First-principles data

Crystal & Space group & System & Functional & Remark & Result \\
\hline
Zn$_4$Sb$_7$AsO$_{16}$ & Pm & - & r²SCAN+rVV10 & - & density ρ 5.71 g cm⁻³; energy relative to the most stable decomposition products 0 meV atom⁻¹; atomisation energy per atom 4.19 eV per atom \\
Mo$_5$Cr & Cmmm & - & r²SCAN & - & ε$_2$^inter(0.5 eV) 101; ε$_2$^inter(0.75 eV) 76; ε$_2$^inter(1 eV) 61; ε$_2$^inter(1.25 eV) 39; ε$_2$^inter(1.5 eV) 31; ε$_2$^inter(2 eV) 31 \\
Nb$_2$MoAu & P4/mmm & - & r²SCAN & - & compression modulus 203 GPa \\
NaAgAl$_2$S$_4$ & I$\bar{4}$ & ε$_{biax}$ = +1% in the (001) plane & PBEsol & - & total energy per atom referenced to zero strain 0.556 meV atom⁻¹; half-trace of the in-plane stress tensor (compression negative) 0.411 GPa \\
ordered Hf$_{0.5}$Zr$_{0.5}$O$_2$ & Pc & Ti-for-Hf substitution next to a Sr-for-Hf substitution, ordered alloy phase & HSE06 & the host may rearrange around Sr_Hf–Ti_Hf(0) & metastable (0/-) charge transition level above the VBM 1.70 eV; metastable (0/-) charge transition level below the CBM 3.88 eV \\
Mg$_2$GeO$_4$ & Fd$\bar{3}$m & Ag-for-Mg substitution, substitution level 1/16 & r²SCAN & - & cell spin magnetic moment 1 Bohr magnetons; highest spin magnetic moment among all atomic sites 0.443 Bohr magnetons \\
Ca$_2$CrNbO$_6$ & P2$_1$/c & inner-shell 1s electrons of O atoms & HSE06 & - & binding energy E$_B$ (E$_{VBM}$ = 0) 527.13 eV \\
2H-MoS2 & P63/mmc & F on S's site next to O on S's site & r²SCAN & - & (+/0) charge transition level above the VBM 0.43 eV; (0/-) charge transition level above the VBM 1.12 eV \\
Mg$_2$SnSiP$_4$ & I$\bar{4}$ & vacancy on the Sn sublattice & HSE06 & further charges may be stable & (2-/3-) charge transition level above the VBM 2.29 eV; (2-/3-) charge transition level below the CBM 0.05 eV; (3-/4-) charge transition level above the VBM 2.30 eV; (3-/4-) charge transition level below the CBM 0.05 eV \\
UPd2Sn & Pnma & - & r²SCAN & - & size of the spin moment per uranium atom with spin-orbit interaction included 2.14 Bohr magnetons \\
Ac$_3$Ta$_2$N$_5$S$_2$ & I4/mmm & - & r²SCAN & - & ΔE$_{hull}$ 0.0 meV atom⁻¹; atomisation energy per atom 6.57 eV per atom; density ρ 9.49 g cm⁻³; formation energy with SOC -1.866 eV per atom \\
W$_4$B$_3$ & C2/m & - & PET-OMat-S (machine-learned potential) & - & G$_{Hill}$ 140.9 GPa; aggregate Young's modulus Y (VRH) 367.9 GPa; Poisson's ratio (Voigt–Reuss–Hill average) 0.305; polycrystalline longitudinal sound velocity 5.677 km s⁻¹; S-wave velocity of the polycrystalline material 3.005 km s⁻¹; Debye temperature Θ$_D$ from the average sound velocity 440.8 K \\